Calculated properties

* K2CaCdSb2 (P-4m2): r²SCAN+rVV10+SOC average electron effective mass 0.14 m₀
* C12H8Cl2CoN4S2 (P-1): r²SCAN+rVV10 shifted to the HSE06 gap RI (long-wavelength limit) 1.86, optical permittivity ε_opt 3.47, refractive index n (λ = 589 nm) 1.92, optical anisotropy Δn in the long-wavelength limit 0.288, birefringence Δn at 589 nm 0.344, Abbe number 15
* Ni2RuW (I-4m2): PBEsol c13 240.8 GPa, c33 435.7 GPa, c44 149.5 GPa, direction-averaged Drude plasma frequency 4.376 eV, ħω_p,ab 4.135 eV, Drude ħω_p (c-axis component) 4.822 eV
* V3SnO8 (P1): r²SCAN+U V/N 10.3 Å^3/atom
* CuHg2InSe4 (Cm): HSE06 (remark: k-mesh untested) a-axis lattice thermal conductivity at room temperature (BTE, HSE06) 0.79 W/m-K, lattice contribution to the thermal conductivity along b at room temperature (Boltzmann transport, HSE06 hybrid functional) 1.02 W/m-K, c-axis κl at room temperature obtained by solving the BTE at the HSE06 level 0.73 W/m-K, average isotopically pure lattice thermal conductivity at room temperature (BTE, HSE06) 0.86 W/m-K, lattice thermal conductivity along the most conductive direction at room temperature from the Boltzmann transport equation with HSE06 1.02 W/m-K
* Cs3CdH5 (I4/mcm): r2SCAN C11 20.5 GPa, C12 7.3 GPa, C13 8.9 GPa, C33 26.7 GPa, C44 10.4 GPa, C66 9.5 GPa
* ZrSnSiO6 (C2/m): r²SCAN+rVV10 crystallographic density Dx 5.50 g/cm^3, energy relative to the most stable decomposition products 40 meV atom⁻¹, E_coh 6.41 eV atom⁻¹
* amorphous germanium-arsenic-tellurium (34 at.% Ge, 28 at.% As and 38 at.% Te): r²SCAN+rVV10 (remark: a learned potential made the glass) harmonic heat capacity at 100 K 0.193 J/g·K, harmonic heat capacity at 150 K 0.226 J/g·K, harmonic heat capacity at 200 K 0.241 J/g·K, harmonic heat capacity at 250 K 0.249 J/g·K, harmonic heat capacity at room temperature 0.254 J/g·K, harmonic heat capacity at 400 K 0.259 J/g·K
* Hf2N2Se (Immm): MACE-MPA-0 (machine-learned potential) ΔHf -1.66 eV atom⁻¹
* GaTeS (Cmcm), at 4.5 GPa: rMGGAC near-Fermi-level density of states (DOS, window half-width ≈ 0.2 eV) 0.243 states/eV per atom
* In3Se2 (Fdd2): r²SCAN+rVV10 absorptive part ε2 of the interband dielectric function averaged from 800 to 2500 nm 21
* Li2BC5 (Cmcm): r2SCAN V/N 7.7 Å^3/atom
* IrSiS (P21/c), Vac_Si: r²SCAN with HSE06 band edges (remark: further charges may be stable) (1−/2−) thermodynamic transition level above the valence band edge 1.24 eV, (1−/2−) thermodynamic transition level below the conduction band edge 0.58 eV
* BaCdPb (P63/mmc): WC (remark: doubtful: it relaxed to a cell whose proportions differ from the given one's by over 8%) min. optical phonon freq. at Γ (imag. as negative) -55.47 cm-1
* AsSO5 (P-1): r2SCAN C45 16.6 GPa, C46 -2.5 GPa, C56 12.8 GPa
* Mg3Pt3CuZn2 (P-62m): r2SCAN magnitude of the Cu quadrupole coupling constant 23.1 MHz, highest NQR transition frequency for Cu 11.5 MHz, principal EFG component Vzz at the Zn site 1.51 ×10²¹ V/m², EFG asymmetry parameter η at the Zn site 0.00, magnitude of the Zn quadrupole coupling constant 4.44 MHz, highest NQR transition frequency for Zn 1.33 MHz